We ran r2SCAN+rVV10 on a film of WC-type MoP(10-10) on orthorhombic AlGaN2(010) [wurtzite (10-10)] (remark: this method failed a lab check: work of separation) and found that its interfacial work of separation is 1.78 J/m^2.
When Rb2Bi4O11 (C2/m, no. 12) is calculated with r2SCAN meta-GGA, the calculated energy band gap is 1.01 eV.
When a Cl_O center in alpha-magnesium orthosilicate (Wyckoff 8d, x = 0.16, y = 0.53, z = 0.28, optimal growth conditions for forming this defect) is calculated with r2SCAN with HSE06 band edges, the formation energy ΔE_f with the Fermi level at the center of the bandgap is 1.64 eV.
We ran r2SCAN meta-GGA on CaPt2Al4 (Pnma) and found that its plasma frequency ω_p is 4.21 eV, its RMS Fermi velocity is 5.89 ×10⁵ m/s, its λ × ρ_0 is 17.3 ×10⁻¹⁶ Ω m², its minimum plasma energy ħω_p is 2.14 eV, its max. plasma freq. is 6.12 eV and its resistivity × MFP along the best axis is 8.81 ×10⁻¹⁶ Ω m².